DFT results

- Li₃AgCl₄ (No. 31): DFT-r2SCAN magnetic moment per formula unit 0.00 μB
- Sc₃HfHgB₇ (No. 164): DFT-r2SCAN magnetic moment per formula unit 0.00 μB
- PbCu₁₂Zn₅Ge₆Se₂₄ (No. 5): DFT-HSE06 magnetic moment per formula unit 0.00 μB
- Ac2ZrTiO6 (P21/c): DFT-r2SCAN magnetic moment per formula unit 0.00 μB
- BiAlSiO5 (C2/c): DFT-PBE magnetic moment per formula unit 0.00 μB
- LiCd₂GaS₄ (No. 82): HSEsol magnetic moment per formula unit 0.00 μB
- BaGe₂S₄ (No. 12): DFT-r2SCAN magnetic moment per formula unit 0.00 μB
- Ac₂FeCrO₆ (No. 148): r2SCAN+U magnetic moment per formula unit 0.00 μB
- Fe4IrRhSi2 (P-4m2): DFT-r2SCAN (remark: another spin order may be lower) magnetic moment per formula unit 10.24 μB
- La2PdIrO6 (C2/c): DFT-r2SCAN magnetic moment per formula unit 0.00 μB
- Zr₈Ir₅RhMn₂ (No. 8): DFT-r2SCAN (remark: another spin order may be lower) magnetic moment per formula unit 6.28 μB
- CuF₃ (No. 12): PBE0 (remark: other calculations of this phase find no net moment) magnetic moment per formula unit 2.0 μB
- Sr₂ZnGe₂O₇ (No. 113): r2SCANh magnetic moment per formula unit 0.00 μB
- V₅Cu (No. 65): DFT-r2SCAN magnetic moment per formula unit 0.00 μB
- Mn3Rh4Sn (I4/mmm): DFT-r2SCAN magnetic moment per formula unit 13.64 μB
- WSb₂F (No. 59): r2SCAN+rVV10 magnetic moment per formula unit 0.00 μB
- tolbachite (CuCl₂) (No. 12): rev-vdW-DF2 (remark: other calculations of this phase find no net moment) magnetic moment per formula unit 0.92 μB
- La₂MnN₃ (No. 71): DFT-r2SCAN magnetic moment per formula unit 0.00 μB
- Mg3(BO3)(OH)2F (Pm): r2SCAN+rVV10 magnetic moment per formula unit 0.00 μB
- V₄Ru₅Zn (No. 123): DFT-r2SCAN magnetic moment per formula unit 1.52 μB
- ScIBr₂ (No. 12): r2SCAN+rVV10 magnetic moment per formula unit 0.00 μB
- CeNiSi₂ (No. 63): r2SCAN+rVV10 magnetic moment per formula unit 0.00 μB
- Ca₂Au₂Pb (No. 127): DFT-PBE magnetic moment per formula unit 0.00 μB
- MgGaAlO₄ (No. 74): DFT-r2SCAN magnetic moment per formula unit 0.00 μB